Simulation summary

Q: What does r2SCAN+rVV10 with HSE06 band edges give for a Sm-on-Mg substitution in monoclinic Mg₃TeSe₂ in Cc, No. 9 (site 4a at 0.03 0.24 0.5) (remark: further charges may be stable; 4f levels left out)?
A: The donor level (0/1+) above E_v is 2.66 eV and the donor level (0/1+) below E_c is 0.59 eV.

Q: What does r2SCAN+U give for CsFeMoF6 in Imma?
A: The convex hull distance ΔE_hull is 0.0 meV per atom and the ρ is 4.26 g cm⁻³.

Task: estimate the DFT (PBEsol) result for the (001) surface of LiMnF4 in P21/c (13.1 Å film).
Answer: calculated electronic band gap 1.12 eV